Computed values

## Sr2SCl2 [R-3m], temperature: 300
HSE06+D3 results
lattice thermal conductivity along c at 300 K by the Boltzmann equation in HSE06: 1.30 W/(m K)